crystal; space group; system; functional; remark; result
PtO7N2; P21, monoclinic; -; r2SCAN+rVV10; -; "crystal density 4.64 g/cm3; signed distance to the hull of all other phases (positive above) 49 meV atom⁻¹; cohesive energy 3.86 eV per atom"
Ce(CN2)Br; P21/m; -; r²SCAN; -; magnetic moment 0.00 μB per atom
FeK2GeTe4; I-42m, tetragonal; +1% axial strain along [001] at fixed cross-section; r²SCAN; -; lowest Γ-point phonon frequency excluding acoustic modes (imaginary reported as negative) -261.6 cm⁻¹
LiCoSe2O8; C2/m, monoclinic; -; r2SCAN+U; -; heat of formation -1.06 eV per atom
Rh5Fe4; I4/mmm, tetragonal; -; r²SCAN; -; "mean Bader charge on iron atoms 0.50 e; mean Bader charge on rhodium atoms -0.40 e"
In5PAs2Sb2; C2/m, monoclinic; -; GGA-PBEsol; -; "DOS within ~0.2 eV of EF 0.495 states/eV per atom; Voigt–Reuss–Hill shear modulus 19.94 GPa; E_Hill 54.19 GPa; νH 0.359; longitudinal sound velocity vl (polycrystalline) 3.624 km/s; transverse acoustic velocity vT in polycrystalline form 1.701 km/s"
SbPO2Cl6; P21/c; -; r2SCAN+rVV10; -; "electron DOS mass mde 2.0 m0; effective density of states in the conduction band at 300 K 7e+19 cm⁻³; energy of the next conduction band above the lowest one 0.02 eV; effective hole mass 6.3 m0; density-of-states mass md* for holes 7.0 m0; effective density of states for holes at T = 300 K 4.7e+20 cm⁻³"
MoSr3O6; R-3, rhombohedral; -; r²SCAN; -; "optical dielectric constant 3.85; ionic dielectric constant ε_ion 10.9; index of refraction (n) 1.96; Δn 0.048; electronic zero-frequency reflectivity R(0) 0.106; electronic part of the polarisability (αel) 18.5 Å³ per formula unit"
Fe2LaCaGe4; P1, triclinic; -; r²SCAN; -; "average volume of calcium atoms by Bader partitioning 14.3 Å3; average volume of lanthanum atoms by Bader partitioning 22.3 Å3; average volume of iron atoms by Bader partitioning 14.5 Å3; average volume of germanium atoms by Bader partitioning 23.2 Å3"
BiCa2BaNa3Sb2; Amm2, orthorhombic; -; r2SCAN+rVV10; -; calculated smallest same-k valence-to-conduction gap with SOC 0.88 eV
Cs4GeSiAs4; I222; -; the study of doping limits (r2SCAN, against HSE06's band edges); -; n-type doping limit (E_CBM − EF) -0.16 eV
YBaSi4N7; P63mc, hexagonal; -; r²SCAN; signs depend on the cell's orientation; "33 component of the linear electro-optic tensor r 1.34 pm/V; 13 component of the linear electro-optic tensor r -0.56 pm/V; 51 component of the linear electro-optic tensor r -0.41 pm/V"
Zn2GeSiAs4; I-42m, tetragonal; -; r²SCAN; -; "E_above_hull 35 meV atom⁻¹; cohesive energy 3.09 eV per atom; crystal density 5.02 g/cm3"
Cd2GaFe3; P4/mmm, tetragonal; -; r²SCAN; -; heat of formation 0.20 eV per atom
LaAg2SbTe3S; Pm, monoclinic; -; rVV10; -; heat of formation -0.60 eV per atom
Bi2GeSe4; R3m, rhombohedral; point defect Ge_Bi; a hydrogen-like model (on r2SCAN+rVV10's band mass); a hydrogen-like estimate; defect acceptor charge transition level (CTL) relative to EV from the HSE06 hybrid functional 0.00 eV